r2SCAN gives lanthanum scandium phosphide (LaScP) (space group I4/mmm) a total moment μ_tot of 0.00 μB per formula unit.
PBE+rVV10L predicts that AgCoAlO3 (space group Imm2) (remark: not the ground state) has a total spin moment of 3.02 μB/formula unit.
r2SCANh gives Cd₂AlPN₄ (space group I-42m) a magnetic moment of 0.00 μB/formula unit.
r2SCAN gives Ta4GaB (space group P4/nbm) a net moment per formula unit of 0.00 μB.
r2SCAN predicts that uranium silicide (USi) (space group Pnma) has a net moment of 3.4 μB/formula unit.
PBE predicts that RuRh (space group Pm-3m) (remark: doubtful; another spin order may be lower) has a total spin moment of 1.11 μB per formula unit.
PBEsol gives strontium iron selenide (SrFe₂Se₆) (space group P-31m) (remark: doubtful: the cell's symmetry or starting geometry may have kept it from a lower structure; another spin order may be lower) a net magnetic moment of 1.66 μB per formula unit.
r2SCAN gives actinium gallium nitride (AcGaN) (space group P4/nmm) a M_tot per f.u. of 0.00 μ_B.
r2SCAN gives KYNi3As3O (space group P4/nmm) a net moment of 0.00 μB/formula unit.
PBE predicts that intermetallic Fe₂RhCo (space group Cmmm) (remark: another spin order may be lower) has a total moment μ_tot of 8.55 μB per formula unit.
r2SCANh gives cotunnite-type CaH2 (space group Pnma) a net moment per formula unit of 0.00 μB.
r2SCAN predicts that barium manganese tungsten oxide (Ba₂MnWO₆) (space group I4/mmm) (remark: not the ground state) has a magnetic moment of 5.0 μB per formula unit.
r2SCAN+U predicts that KCoO2 (space group P4/nmm) (remark: the magnetic order is undecided) has a magnetic moment of 0.00 μB/formula unit.
r2SCANh predicts that Ba₂Ge₃O₈ (space group C2/m) has a total spin moment per formula unit of 0.00 μB.
r2SCAN+rVV10 predicts that Cs4PbO3 (space group P21) has a magnetic moment of 0.00 μB/formula unit.
r2SCAN gives barium yttrium fluoride (BaY₃F₁₁) (space group P-1) a total magnetic moment per formula unit of 0.00 μB.
HSE06 gives intermetallic Mn₂PtPd (space group P4/mmm) (remark: not the ground state) a total spin moment of 9.37 μB per formula unit.
r2SCAN gives magnesium scandium oxide (Mg₂Sc₂O₅) (space group Cmcm) a magnetic moment of 0.00 μB/formula unit.
r2SCAN predicts that ScNiIn (space group Pmma) has a net moment per formula unit of 0.00 μB.
PBEsol predicts that intermetallic TbZn₃ (space group Pnma) (remark: another spin order may be lower) has a magnetic moment of 6.16 μB per formula unit.
r2SCAN gives intermetallic FeIr₃ (space group Cmcm) a total spin moment of 0.00 μB per formula unit.
r2SCAN+rVV10 predicts that intermetallic Gd₃Ir (space group Pnma) (remark: the magnetic order is undecided) has a total moment μ_tot of 22.94 μB per formula unit.
r2SCAN predicts that magnesium niobium antimonide (Mg₁₄NbSb) (space group P-6m2) has a total magnetic moment of 0.00 μB per formula unit.
PBEsol+SOC gives iron nickel silicide (FeNiSi) (space group P6₃/mmc) (remark: other calculations of this phase find no net moment) a total spin moment per formula unit of 1.53 μB.
r2SCANh gives Hg₄Te₂SeS (space group I-42m) a magnetic moment per formula unit of 0.00 μB.
WC predicts that intermetallic MnCo₂Al (space group Pm-3m) (remark: another spin order may be lower) has a magnetic moment per formula unit of 4.08 μB.
r2SCAN predicts that LaIrNbO6 (space group P-31c) (remark: another spin order may be lower) has a M_tot per f.u. of 1.00 μ_B.
r2SCAN predicts that intermetallic Fe₄Co₃Pt (space group Cmmm) (remark: another spin order may be lower) has a net moment per formula unit of 18.3 μB.
r2SCAN gives intermetallic TiCrAl₆ (space group P4/mmm) a net moment per formula unit of 3.30 μB.
PBEsol predicts that Y₂Mn₂O₃S₃ (space group P-4m2) (remark: another spin order may be lower) has a magnetic moment per formula unit of 7.35 μB.
r2SCAN+rVV10 gives mercury indium titanium sulfide (HgIn₂TiS₆) (space group I4₁/amd) a total magnetic moment per formula unit of 0.00 μB.
PBE gives NaInPo₂ (space group I-42d) a net magnetic moment of 0.00 μB per formula unit.